TiHfGe (titanium hafnium germanide) in P4/nmm | HSE12 | calculated bandgap: 0.00 eV
full-Heusler YPd2Sb, electrons | r²SCAN + spin-orbit coupling (remark: The undoped crystal's own electrons and holes change the coefficient by 10 μV/K or more up to 10²¹ per cm³ at 300 K, up to 10²¹ at 600 K and up to 10²¹ at 900 K, and the second set's often at heavier doping and lower temperature too. Those values hang on the overlap, and on giving electrons and holes the same relaxation time. HSE06 gives these bands no gap) | maximum S²σ/τ at room temperature: 0.81 ×10¹⁰ W/(m K² s) | maximum S²σ/τ at 600 K: 3.4 ×10¹⁰ W/(m K² s) | maximum S²σ/τ at 900 K: 5.4 ×10¹⁰ W/(m K² s)
CuInGeS4 in I-4, neutral Cu vacancy, in the copper-rich limit | r2SCAN | energy of formation with atoms fixed at their unrelaxed positions: 1.42 eV
NH4(HF)3F in R3c | r²SCAN+rVV10 | per-axis rms displacement of N atoms from equilibrium at 298 K: 0.175 Å | per-axis rms displacement of H atoms from equilibrium at 298 K: 0.225 Å | per-axis rms displacement of F atoms from equilibrium at 298 K: 0.230 Å
GaSiTe in R-3m, electrons | HSE06 + spin-orbit coupling | thermoelectric power at room temperature and a carrier density of 1e+18 cm⁻³: -479 μV K⁻¹ | thermoelectric power at room temperature and a carrier density of 1e+19 cm⁻³: -284 μV K⁻¹ | thermoelectric power at room temperature and a carrier density of 1e+20 cm⁻³: -114 μV K⁻¹ | thermoelectric power at room temperature and a carrier density of 1e+21 cm⁻³: -46 μV K⁻¹
Sr4AsBr5 in C2/m | r²SCAN+rVV10 | mean Bader basin volume V_Bader of Sr: 20.1 Å3 | mean Bader basin volume V_Bader of As: 44.8 Å3 | mean Bader basin volume V_Bader of Br: 44.1 Å3
Co(0001) on ZrO2(100) (polar orthorhombic hafnia structure) | r²SCAN+rVV10 with HSE06 band edges | electron Schottky barrier: 1.56 eV
SrMgSbI in R-3m | r²SCAN+rVV10 | E_f: -1.30 eV per atom
PdBi2 on 6H-SiC(0001) | r²SCAN with HSE06 band edges (remark: this method failed its lab check) | electron Schottky barrier: 1.26 eV | hole Schottky barrier: 1.65 eV
Gd(C2O4)Cl·3H2O in P2_1/c | r²SCAN+rVV10 | K0: 37 GPa
Ca4Pd4Si3 (calcium palladium silicide) in C2/c | r2SCAN | plasma frequency: 2.62 eV | r.m.s. Fermi speed: 3.82 ×10⁵ m/s | ρ·λ: 29.8 ×10⁻¹⁶ Ω m² | ħω_p,min: 2.21 eV | maximum plasma frequency: 3.18 eV | resistivity–mean free path product along the best axis: 20.9 ×10⁻¹⁶ Ω m²
LiCu5Br12 (lithium copper bromide) in C2/m | r²SCAN+rVV10 | volume: 25.0 Å^3/atom
Sr2ZnP2 in Ibam, Zn on P's site | HSE06 (remark: further charges may be stable) | charge-state transition level (0/1-) referenced to the VBM: 1.26 eV | charge-state transition level (0/1-) under the CBM: 0.14 eV
PdZr6N4 in Cmcm | r2SCAN | Pd 4d orbital occupancy per atom: 9.1 | centre of gravity of the occupied Pd 4d states with respect to the Fermi energy: -4.05 eV | Zr 4d orbital occupancy per atom: 2.7 | centre of gravity of the occupied Zr 4d states with respect to the Fermi energy: -3.14 eV | N 2p orbital occupancy per atom: 4.1 | centre of gravity of the occupied N 2p states with respect to the Fermi energy: -5.16 eV
RbThSe2Cl in P2_1/m | r²SCAN+rVV10 | Vzz at the Rb nucleus: -1.60 ×10²¹ V/m² | η of the EFG at Rb: 0.04 | Rb quadrupolar coupling constant CQ (absolute value): 5.16 MHz | highest Rb NQR frequency: 2.58 MHz | Vzz at the Th nucleus: 11.1 ×10²¹ V/m² | η of the EFG at Th: 0.39
Mg2Co3Si (magnesium cobalt silicide) in P6_3/mmc | r²SCAN + spin-orbit coupling | Co orbital moment for magnetization along the c axis: 0.083 μ_B | orbital magnetic moment of cobalt with spins along the a axis: 0.060 μ_B
LaMgNi10 intermetallic in Pmmm | r2SCAN | D(EF): 0.80 per eV per atom
Hf3Zr3ZnSb2 (hafnium zirconium zinc antimonide) in P-62m | r2SCAN | Vzz at the Hf nucleus: 6.04 ×10²¹ V/m² | η of the EFG at Hf: 0.93 | Hf quadrupolar coupling constant CQ (absolute value): 492 MHz | highest Hf NQR frequency: 95.6 MHz | Vzz at the Zr nucleus: -6.84 ×10²¹ V/m² | η of the EFG at Zr: 0.56
CrSiF6 (10-1) surface in P-1, F termination above F and F | r²SCAN+U | change in distance of the outermost F atoms from the slab midplane on relaxation: 0.07 Å
Ta4Nb3 intermetallic in R-3m, (0001) facet, Nb termination above Ta, Ta, Nb and Ta | r2SCAN | change in distance of the outermost Nb atoms from the slab midplane on relaxation: -0.33 Å
Y2BC in C2/m | r²SCAN+rVV10 | E_f: -0.54 eV per atom
ZnHfN (zinc hafnium nitride) in P4/nmm | r2SCAN | density: 11.49 g/cm^3 | formation energy with respect to competing phases: 63 meV/atom | atomisation energy per atom: 5.42 eV per atom | DOS(EF): 0.27 per eV per atom
CuPN2 in I-42d | r2SCAN | wavenumber of the lowest-lying optical phonon at the Brillouin zone centre (negative if imaginary): 115.9 cm-1 | ⟨ε∞⟩: 6.073 | mean long-wavelength refractive index: 2.464 | signed birefringence (nε − nω): -0.030
CaSn(BO3)2 in R-3 | r²SCAN+rVV10 | E_f: -2.68 eV per atom